Simulation summary

Formula & Symmetry & Functional & Electronic permittivity & Ionic permittivity & Refractive index & Birefringence & Reflectance below the gap & Electronic polarisability [Å³ per formula unit] \\
\hline
Mn4P6ON12 & I-43m & r²SCAN and HSE06 & 4.02 & 4.50 & 2.00 & 0.000 & 0.112 & 32.3 \\